Simulation summary

As$_2$Ga$_3$Sb (#8) was studied in GGA-PBEsol, where its unit cell volume (Z = 4) equals 588.8 Å³.
Ca$_4$GaO$_8$Ta (#65) was studied in r2SCAN meta-GGA, where its unit cell volume (Z = 2) equals 358.8 Å³.